First-principles data

r2SCAN+U predicts that MoScSr₂O₆ (#12) has a mean Bader charge on strontium atoms of 1.63 e, a mean Bader charge on scandium atoms of 2.09 e, a mean Bader charge on molybdenum atoms of 2.66 e and a mean Bader charge on oxygen atoms of -1.33 e.
r2SCAN+rVV10 predicts that Ag₂Ca₆NS (#14) has a mean Bader charge on calcium atoms of 1.33 e, a mean Bader charge on silver atoms of -2.12 e, a mean Bader charge on nitrogen atoms of -2.10 e and a mean Bader charge on sulfur atoms of -1.65 e.
r2SCAN gives BiGdO₃ (#148) a mean Bader charge on gadolinium atoms of 2.14 e, a mean Bader charge on bismuth atoms of 1.88 e and a mean Bader charge on oxygen atoms of -1.34 e.
r2SCAN predicts that Bi₄Ni₃ (#12) has a mean Bader charge on nickel atoms of -0.23 e and a mean Bader charge on bismuth atoms of 0.17 e.